Rb$_{4}$CuPBr$_{3}$ (P-6m2, No. 187) by PBE => volume of the unit cell (9 atoms) 380.9 Å³, volume per atom 42.32 Å³
ordered Sr$_{1.5}$Ca$_{0.5}$Zn (P4/mmm, No. 123) by BEEF-vdW => cell volume V (6 atoms) 220.1 Å³, volume per atom 36.68 Å³